According to WC, silver lead chloride (Ag2PbCl4) (C2/m) has a lowest optical-branch frequency at the BZ center (negative for an imaginary mode) of 21.58 cm⁻¹.
At the r2SCAN meta-GGA level, barium strontium molybdenum nitride (BaSr2MoN4) (Pmn21) (remark: signs depend on the cell's orientation) shows a piezoelectric coefficient d15 of 7.2 pC/N, a piezoelectric coefficient d24 of 10.2 pC/N, a piezoelectric coefficient d31 of 32.0 pC/N, a piezoelectric coefficient d32 of 1.1 pC/N and a piezoelectric coefficient d33 of -41.3 pC/N.
At the r2SCAN meta-GGA level, the V-Fe-Al compound V12FeAl3 (Pmmm) shows a mean Bader atomic volume of vanadium of 12.8 Å^3, a mean Bader atomic volume of iron of 16.3 Å^3 and a mean Bader atomic volume of aluminum of 14.6 Å^3.
According to vdW-DF3-opt1, Hg2SbI2 (P-1) has a volume of 34.8 A^3/atom.
At the MS1 level, mercury manganese sulfide (HgMn6S7) (I-4m2) (remark: doubtful: it includes the strain energy of another functional's geometry) shows an E_f of -0.75 eV per atom.
At the r2SCAN meta-GGA level, cesium chromium selenide (CsCr3Se3) (P63/m) shows a 5p orbital population per Cs atom (occupied states) of 6.0, an occupied Cs 5p band center relative to the valence band maximum of -8.92 eV, a 3d orbital population per Cr atom (occupied states) of 4.9, an occupied Cr 3d band center relative to the valence band maximum of -1.62 eV, a 4p orbital population per Se atom (occupied states) of 4.8 and an occupied Se 4p band center relative to the valence band maximum of -3.14 eV.
According to r2SCAN meta-GGA, the Fe-Co compound FeCo2 (C2/m) has a single-crystal elastic constant C46 of 3.5 GPa.
According to r2SCAN meta-GGA, SrGa (Cmcm) has a free-carrier plasma frequency of 2.72 eV, a √⟨v_F²⟩ of 3.24 ×10⁵ m/s, a ρ_0 × λ of 23.3 ×10⁻¹⁶ Ω m², a minimum plasma energy ħω_p of 2.32 eV, a maximum Drude plasma frequency of 3.19 eV and a ρλ product along the best axis of 17.2 ×10⁻¹⁶ Ω m².